First-principles data

Pt2Cm5O12 (C2/m) / r2SCAN / energy above hull 0.0 meV/atom / cohesive energy 5.99 eV/atom / states at Fermi level 0.46 per eV per atom / unenhanced Sommerfeld coefficient 1.31 ×10⁻⁴ k_B/K per atom / density 11.21 g/cm³ / net moment 0.00 μB per formula unit
Fe6NiGa2 (Immm) / r2SCAN / energy above hull 94 meV/atom / cohesive energy 4.32 eV/atom / states at Fermi level 0.62 per eV per atom / unenhanced Sommerfeld coefficient 13.23 mJ/(mol K²) / density 8.10 g/cm³
RuZnSi4 (I4/mcm) / r2SCAN / energy above hull 135 meV/atom / cohesive energy 4.55 eV/atom / states at Fermi level 0.07 per eV per atom / unenhanced Sommerfeld coefficient 0.96 mJ/(mol K²) / density 5.34 g/cm³
CaNi4Si2 (I4/mcm) / r2SCAN / energy above hull 42 meV/atom / cohesive energy 4.80 eV/atom / states at Fermi level 0.44 per eV per atom / unenhanced Sommerfeld coefficient 7.35 mJ/(mol K²) / density 5.90 g/cm³
Au2BaBi4 (Cmmm) / r2SCAN+rVV10 / energy above hull 81 meV/atom / cohesive energy 3.19 eV/atom / states at Fermi level 0.38 per eV per atom / unenhanced Sommerfeld coefficient 6.30 mJ/(mol K²) / density 10.96 g/cm³ / formation energy with spin-orbit coupling -0.331 eV/atom
Cd3NiY10 (P63/mmc) / r2SCAN / energy above hull 0.0 meV/atom / cohesive energy 3.77 eV/atom / states at Fermi level 0.65 per eV per atom / unenhanced Sommerfeld coefficient 21.6 mJ/(mol K²) / density 5.39 g/cm³
NiPd5 (P-62m) / r2SCAN / energy above hull 52 meV/atom / cohesive energy 4.15 eV/atom / states at Fermi level 0.98 per eV per atom / unenhanced Sommerfeld coefficient 13.92 mJ/(mol K²) / density 11.28 g/cm³
La2MgPt4Zn3 (P-4m2) / r2SCAN / energy above hull 40 meV/atom / cohesive energy 4.57 eV/atom / states at Fermi level 0.41 per eV per atom / unenhanced Sommerfeld coefficient 9.7 mJ/(mol K²) / density 10.86 g/cm³ / formation energy with spin-orbit coupling -0.872 eV/atom
Al2Ni6Y3 (Im-3m) / r2SCAN / energy above hull 0.0 meV/atom / cohesive energy 4.84 eV/atom / states at Fermi level 0.55 per eV per atom / unenhanced Sommerfeld coefficient 14.2 mJ/(mol K²) / density 6.38 g/cm³
CoCuSn4Sr2 (Amm2) / r2SCAN / energy above hull 56 meV/atom / cohesive energy 3.56 eV/atom / states at Fermi level 0.40 per eV per atom / unenhanced Sommerfeld coefficient 7.60 mJ/(mol K²) / density 6.35 g/cm³ / formation energy with spin-orbit coupling -0.404 eV/atom
TaNiTe5 (Cmcm) / r2SCAN+rVV10 / energy above hull 0.0 meV/atom / cohesive energy 4.01 eV/atom / states at Fermi level 0.27 per eV per atom / unenhanced Sommerfeld coefficient 4.41 mJ/(mol K²) / density 7.80 g/cm³ / formation energy with spin-orbit coupling -0.322 eV/atom
Au7Mn3 (C2/m) / r2SCAN / energy above hull 44 meV/atom / cohesive energy 3.59 eV/atom / states at Fermi level 0.37 per eV per atom / unenhanced Sommerfeld coefficient 8.8 mJ/(mol K²) / density 15.16 g/cm³ / formation energy with spin-orbit coupling -0.244 eV/atom
Co2Fe15Y2 (R-3m) / r2SCAN / energy above hull 65 meV/atom / cohesive energy 4.61 eV/atom / states at Fermi level 0.49 per eV per atom / unenhanced Sommerfeld coefficient 22.0 mJ/(mol K²) / density 7.24 g/cm³
La12ZnSi5 (Immm) / r2SCAN / energy above hull 50 meV/atom / cohesive energy 4.49 eV/atom / states at Fermi level 0.92 per eV per atom / unenhanced Sommerfeld coefficient 39.1 mJ/(mol K²) / density 5.73 g/cm³
AlPt5Si (P4/mmm) / r2SCAN / energy above hull 11 meV/atom / cohesive energy 5.98 eV/atom / states at Fermi level 0.43 per eV per atom / unenhanced Sommerfeld coefficient 7.07 mJ/(mol K²) / density 16.23 g/cm³ / formation energy with spin-orbit coupling -0.709 eV/atom
Ca2RhIrZn (Imm2) / r2SCAN / energy above hull 24 meV/atom / cohesive energy 4.12 eV/atom / states at Fermi level 0.47 per eV per atom / unenhanced Sommerfeld coefficient 5.55 mJ/(mol K²) / density 7.21 g/cm³ / formation energy with spin-orbit coupling -0.473 eV/atom
HfBi4 (P4/mcc) / r2SCAN+rVV10 / energy above hull 118 meV/atom / cohesive energy 3.38 eV/atom / states at Fermi level 0.70 per eV per atom / unenhanced Sommerfeld coefficient 8.25 mJ/(mol K²) / density 11.12 g/cm³ / formation energy with spin-orbit coupling -0.025 eV/atom
Sc2FePt3Si4 (P-4m2) / r2SCAN / energy above hull 70 meV/atom / cohesive energy 5.75 eV/atom / states at Fermi level 0.46 per eV per atom / unenhanced Sommerfeld coefficient 10.9 mJ/(mol K²) / density 8.87 g/cm³ / formation energy with spin-orbit coupling -0.906 eV/atom
AuRhZn2 (P4/mmm) / r2SCAN / energy above hull 0.0 meV/atom / cohesive energy 3.36 eV/atom / states at Fermi level 0.17 per eV per atom / unenhanced Sommerfeld coefficient 1.64 mJ/(mol K²) / density 12.49 g/cm³ / formation energy with spin-orbit coupling -0.415 eV/atom
Li2IrPdN (P4/mmm) / r2SCAN / energy above hull 20 meV/atom / cohesive energy 4.19 eV/atom / states at Fermi level 0.26 per eV per atom / unenhanced Sommerfeld coefficient 3.05 mJ/(mol K²) / density 9.02 g/cm³ / formation energy with spin-orbit coupling -0.354 eV/atom
IrSn2SrZn (P4/nmm) / r2SCAN / energy above hull 33 meV/atom / cohesive energy 3.88 eV/atom / states at Fermi level 0.42 per eV per atom / unenhanced Sommerfeld coefficient 4.90 mJ/(mol K²) / density 8.28 g/cm³ / formation energy with spin-orbit coupling -0.485 eV/atom
YRhIn2 (Cmcm) / r2SCAN / energy above hull 0.0 meV/atom / cohesive energy 4.32 eV/atom / states at Fermi level 0.55 per eV per atom / unenhanced Sommerfeld coefficient 5.16 mJ/(mol K²) / density 8.08 g/cm³
Cr4Hf2Si5 (Ibam) / r2SCAN / energy above hull 0.0 meV/atom / cohesive energy 5.02 eV/atom / states at Fermi level 0.46 per eV per atom / unenhanced Sommerfeld coefficient 11.8 mJ/(mol K²) / density 7.77 g/cm³ / formation energy with spin-orbit coupling -0.473 eV/atom
CuZn3Zr3 (Imm2) / r2SCAN / energy above hull 65 meV/atom / cohesive energy 3.87 eV/atom / states at Fermi level 0.62 per eV per atom / unenhanced Sommerfeld coefficient 10.29 mJ/(mol K²) / density 7.14 g/cm³
ZrNiAl3 (Pnma) / r2SCAN / energy above hull 44 meV/atom / cohesive energy 4.83 eV/atom / states at Fermi level 0.41 per eV per atom / unenhanced Sommerfeld coefficient 4.85 mJ/(mol K²) / density 4.84 g/cm³
FeNi5Pd2 (I4/mmm) / r2SCAN / energy above hull 44 meV/atom / cohesive energy 4.56 eV/atom / states at Fermi level 0.61 per eV per atom / unenhanced Sommerfeld coefficient 11.44 mJ/(mol K²) / density 9.83 g/cm³
FeCo2 (P4/mmm) / r2SCAN / energy above hull 11 meV/atom / cohesive energy 4.84 eV/atom / states at Fermi level 0.72 per eV per atom / unenhanced Sommerfeld coefficient 5.07 mJ/(mol K²) / density 8.54 g/cm³
CuIr2Sc3 (P4/mmm) / r2SCAN / energy above hull 16 meV/atom / cohesive energy 5.89 eV/atom / states at Fermi level 0.40 per eV per atom / unenhanced Sommerfeld coefficient 5.64 mJ/(mol K²) / density 9.64 g/cm³ / formation energy with spin-orbit coupling -0.840 eV/atom
Au5Cu4Mn (P4/mmm) / r2SCAN / energy above hull 17 meV/atom / cohesive energy 3.70 eV/atom / states at Fermi level 0.30 per eV per atom / unenhanced Sommerfeld coefficient 7.2 mJ/(mol K²) / density 14.42 g/cm³ / formation energy with spin-orbit coupling -0.121 eV/atom
BiCa4Ga (C2/c) / r2SCAN / energy above hull 56 meV/atom / cohesive energy 2.86 eV/atom / states at Fermi level 0.18 per eV per atom / unenhanced Sommerfeld coefficient 2.52 mJ/(mol K²) / density 3.66 g/cm³ / formation energy with spin-orbit coupling -0.605 eV/atom
ordered TiGe1.5Si0.5 (Pmma) / r2SCAN / energy above hull 54 meV/atom / cohesive energy 4.71 eV/atom / states at Fermi level 0.24 per eV per atom / unenhanced Sommerfeld coefficient 1.74 mJ/(mol K²) / density 6.06 g/cm³
Ni2Zn3 (P4/mmm) / r2SCAN / energy above hull 39 meV/atom / cohesive energy 2.94 eV/atom / states at Fermi level 0.42 per eV per atom / unenhanced Sommerfeld coefficient 4.95 mJ/(mol K²) / density 8.65 g/cm³